InTaS2 [P63/mmc]; vdW-DF-cx; net magnetic moment: 0.00 μB per atom
Li3In [P21/m]; PBE; net magnetic moment: 0.00 μB per atom
C14 Nb2Co3Si; r2SCAN (remark: the magnetic order is undecided); net magnetic moment: 0.00 μB per atom
SrMnAsH [P4/nmm]; r2SCAN; net magnetic moment: 0.00 μB per atom
CsZn3ScSe5 [R3m]; r2SCAN; net magnetic moment: 0.00 μB per atom
LuRhIn [Pnma]; PBE; net magnetic moment: 0.00 μB per atom
(PH3Cl)(ICl2) [P1]; r2SCAN+D4; net magnetic moment: 0.00 μB per atom
CsAgTe [Cmcm]; HSEsol; net magnetic moment: 0.00 μB per atom